Computed values

monoclinic MnSi$_2$Bi (space group C2/m) / r²SCAN+rVV10 / density: 7.63 g cm⁻³ / signed distance to the hull of all other phases (positive above): 69 meV/atom / cohesive energy per atom: 4.05 eV atom⁻¹ / density of states at the Fermi energy: 0.24 per eV per atom
orthorhombic Ni$_6$GeB$_2$ (space group Immm) / r2SCAN / lightness (L*): 80 / CIELAB red-green coordinate a*: 0.00 / b*: 6 / CIELAB chroma C*: 6
monoclinic lithium nickel silicate (Li$_2$NiSiO$_4$) (space group Pc) / r²SCAN+U / average volume per atom: 10.2 Å³ per atom
orthorhombic CaAu$_2$Ge (space group Cmcm) / r2SCAN / D(E$_F$): 0.33 per eV per atom
monoclinic C$_4$H$_{14}$N$_2$O$_{11}$S$_2$U (space group C2/c) / r²SCAN+rVV10 / number of 2p electrons per nitrogen atom in filled states: 3.6 / centroid of the occupied N 2p PDOS (E$_{VBM}$ = 0): -6.71 eV / number of 1s electrons per hydrogen atom in filled states: 0.6 / centroid of the occupied H 1s PDOS (E$_{VBM}$ = 0): -5.48 eV / number of 6d electrons per uranium atom in filled states: 1.7 / centroid of the occupied U 6d PDOS (E$_{VBM}$ = 0): -3.67 eV
tetragonal ScTaGa (001) (space group P4/nmm), slab thickness = 14.9 Å / BEEF-vdW / work function: 3.71 eV
rhombohedral HfInTe$_2$ (space group R$\bar{3}$m) / r2SCAN / density of electronic states g(E) within roughly 0.2 eV on either side of the Fermi level: 0.508 states/eV per atom / Fermi-surface average of v$_F$: 5.663 10⁵ m/s
orthorhombic InGa$_3$P$_3$As (space group Amm2) / HSE06 / length of lattice vector a: 3.976 angstrom / unit-cell parameter b: 7.963 angstrom / unit cell dimension c: 11.27 angstrom / density: 4.577 g cm⁻³ / mean nearest-neighbour distance: 2.397 angstrom / average bond length from Ga to its 4 closest atoms: 2.412 angstrom
bixbyite yttrium oxide (space group Ia$\bar{3}$), V$_{Y}$-mediated Ca$_{Y}$ diffusion, q = -4 / r2SCAN (remark: The guest and the vacancy have formal charges of one sign, so they may repel, and be kept together only by the definition) / energy barrier for three-dimensional migration: 2.58 eV / highest solute-jump saddle-point energy E$_{sp}$: 2.26 eV
trigonal RhPtSb$_2$ (space group P$\bar{3}$m1) / r2SCAN / lightness (L*): 81 / CIELAB red-green coordinate a*: -1 / b*: 12 / CIELAB chroma C*: 12
orthorhombic SrAu$_5$Ga$_2$ (space group Immm) / r2SCAN / plasma energy: 5.24 eV / Fermi velocity v$_F$ (rms): 7.80 ×10⁵ m/s / λ × ρ$_0$: 14.7 ×10⁻¹⁶ Ω m² / minimum plasma energy ħω_p: 4.65 eV / largest intraband plasma frequency: 5.63 eV / ρλ product along the best axis: 12.5 ×10⁻¹⁶ Ω m²
rhombohedral Cu$_3$TaTeS$_3$ (space group R3m) / r2SCAN (remark: signs depend on the cell's orientation) / 33 component of the linear electro-optic tensor r: -1.18 pm/V / 13 component of the linear electro-optic tensor r: 1.08 pm/V / 51 component of the linear electro-optic tensor r: 0.84 pm/V / 22 component of the linear electro-optic tensor r: 0.06 pm/V